{"compound": "tetragonal F₂Sr₂Te₂Zn", "space_group": "P4̄m2, no. 115", "system": "hole-type charge carriers", "method": "HSE06+SOC", "peak relaxation-time-normalized power factor at 300 K with S at least 100 μV K⁻¹ in absolute value [×10¹⁰ W/(m K² s)]": 27}